We ran r²SCAN+rVV10 on Rb5CuAs2 (P63/mmc) and found that its magnitude of the As quadrupole coupling constant is 3.12 MHz and its highest ν_NQR(As) is 1.56 MHz.
When BiNb3Te3 (bismuth niobium telluride) (P6_3/m) is calculated with r²SCAN+rVV10, the magnitude of the Nb quadrupole coupling constant is 27.4 MHz, the highest ν_NQR(Nb) is 4.22 MHz, the principal component of the electric field gradient at the tellurium site is -6.25 ×10²¹ V/m² and the EFG asymmetry parameter η at the Te site is 0.17.
We ran DFT-r2SCAN on Na2Pr4O2Cl9 (P2_1/m) and found that its magnitude of the O quadrupole coupling constant is 0.358 MHz and its highest ν_NQR(O) is 0.100 MHz.
We ran DFT-r2SCAN on CoPd6Zn intermetallic (P4/mmm) and found that its magnitude of the Zn quadrupole coupling constant is 1.02 MHz and its highest ν_NQR(Zn) is 0.307 MHz.
When lithium persulfide (P4_2/mnm) is calculated with DFT-r2SCAN, the magnitude of the S quadrupole coupling constant is 47.5 MHz and the highest ν_NQR(S) is 23.8 MHz.
We ran r²SCAN+U on CrGeIrO6 (P42nm) and found that its magnitude of the Ge quadrupole coupling constant is 14.2 MHz and its highest ν_NQR(Ge) is 2.32 MHz.
When C6H12BO4N2Br (P1) is calculated with r²SCAN+rVV10, the magnitude of the Br quadrupole coupling constant is 27.2 MHz and the highest ν_NQR(Br) is 15.1 MHz.
When Sr2CaCu3O6 (P4/mmm) is calculated with r²SCAN+U, the magnitude of the Ca quadrupole coupling constant is 2.04 MHz and the highest ν_NQR(Ca) is 0.437 MHz.
When RbCuScS3 (rubidium copper scandium sulfide) (Cmcm) is calculated with DFT-r2SCAN, the magnitude of the Cu quadrupole coupling constant is 21.9 MHz, the highest ν_NQR(Cu) is 11.0 MHz, the principal component of the electric field gradient at the scandium site is 1.82 ×10²¹ V/m², the EFG asymmetry parameter η at the Sc site is 0.30, the magnitude of the Sc quadrupole coupling constant is 9.66 MHz and the highest ν_NQR(Sc) is 2.05 MHz.
We ran DFT-r2SCAN on SrPd4In2Ga intermetallic (R-3m) and found that its magnitude of the In quadrupole coupling constant is 203 MHz, its highest ν_NQR(In) is 33.8 MHz, its principal component of the electric field gradient at the gallium site is -2.42 ×10²¹ V/m², its EFG asymmetry parameter η at the Ga site is 0.00, its magnitude of the Ga quadrupole coupling constant is 9.99 MHz and its highest ν_NQR(Ga) is 5.00 MHz.
We ran r²SCAN+rVV10 on Ba2ScNpS6 (barium scandium neptunium sulfide) (P2_1/c) and found that its magnitude of the Sc quadrupole coupling constant is 2.15 MHz and its highest ν_NQR(Sc) is 0.460 MHz.
We ran r²SCAN+rVV10 on RbKCeBr6 (rubidium potassium cerium bromide) (P-31c) and found that its magnitude of the Br quadrupole coupling constant is 66.1 MHz and its highest ν_NQR(Br) is 33.4 MHz.
When MgRh3Al2 intermetallic (P4/mmm) is calculated with DFT-r2SCAN, the magnitude of the Al quadrupole coupling constant is 0.568 MHz and the highest ν_NQR(Al) is 0.170 MHz.
We ran DFT-r2SCAN on BaPt2AlSn intermetallic (P2_1/m) and found that its magnitude of the Al quadrupole coupling constant is 4.32 MHz, its highest ν_NQR(Al) is 1.30 MHz, its principal component of the electric field gradient at the tin site is 4.24 ×10²¹ V/m² and its EFG asymmetry parameter η at the Sn site is 0.20.
When BaAuAlSn2 intermetallic (I4mm) is calculated with DFT-r2SCAN, the magnitude of the Al quadrupole coupling constant is 7.66 MHz, the highest ν_NQR(Al) is 2.30 MHz, the principal component of the electric field gradient at the tin site is -16.4 ×10²¹ V/m² and the EFG asymmetry parameter η at the Sn site is 0.19.
When NiRuGe2 (nickel ruthenium germanide) (Pmc2_1) is calculated with DFT-r2SCAN, the magnitude of the Ru quadrupole coupling constant is 78.7 MHz and the highest ν_NQR(Ru) is 23.0 MHz.
We ran DFT-r2SCAN on LaInTeO6 (P312) and found that its magnitude of the O quadrupole coupling constant is 6.29 MHz and its highest ν_NQR(O) is 1.77 MHz.
When Ca2CuAu4Ga3 intermetallic (P-4m2) is calculated with DFT-r2SCAN, the magnitude of the Cu quadrupole coupling constant is 6.95 MHz and the highest ν_NQR(Cu) is 3.48 MHz.
We ran r²SCAN+rVV10 on C8H12N2NiO4S (Pmc2_1) and found that its magnitude of the Ni quadrupole coupling constant is 10.1 MHz, its highest ν_NQR(Ni) is 5.43 MHz, its principal component of the electric field gradient at the sulfur site is 0.82 ×10²¹ V/m², its EFG asymmetry parameter η at the S site is 0.11, its magnitude of the S quadrupole coupling constant is 1.37 MHz and its highest ν_NQR(S) is 0.688 MHz.
We ran r²SCAN+rVV10 on Cs2CoVSe4 (cesium cobalt vanadium selenide) (Fddd) and found that its magnitude of the Co quadrupole coupling constant is 74.1 MHz, its highest ν_NQR(Co) is 15.7 MHz, its principal component of the electric field gradient at the vanadium site is -2.59 ×10²¹ V/m², its EFG asymmetry parameter η at the V site is 0.41, its magnitude of the V quadrupole coupling constant is 3.25 MHz and its highest ν_NQR(V) is 0.685 MHz.
When Ni3ZnSi2 (nickel zinc silicide) (P6/mmm) is calculated with DFT-r2SCAN, the magnitude of the Zn quadrupole coupling constant is 37.8 MHz, the highest ν_NQR(Zn) is 11.3 MHz, the principal component of the electric field gradient at the silicon site is -6.33 ×10²¹ V/m² and the EFG asymmetry parameter η at the Si site is 0.00.
When CuCrF5 (copper chromium fluoride) (C2/c) is calculated with r²SCAN+U, the magnitude of the Cr quadrupole coupling constant is 11.8 MHz and the highest ν_NQR(Cr) is 6.49 MHz.
When EuRu2Si2 (europium ruthenium silicide) (I4/mmm) is calculated with DFT-r2SCAN, the magnitude of the Ru quadrupole coupling constant is 88.5 MHz, the highest ν_NQR(Ru) is 26.5 MHz, the principal component of the electric field gradient at the silicon site is 3.24 ×10²¹ V/m² and the EFG asymmetry parameter η at the Si site is 0.00.
We ran DFT-r2SCAN on LaBi2TaO7 (lanthanum bismuth tantalum oxide) (Imma) and found that its magnitude of the Ta quadrupole coupling constant is 1116 MHz and its highest ν_NQR(Ta) is 239 MHz.